Computed values

| Compound | Space group | Theory | Conventional cell volume (Z = 4) [Å³] |
|---|---|---|---|
| Cs2AgSbCl6 double perovskite | Fm-3m | optB88-vdW | 1245 |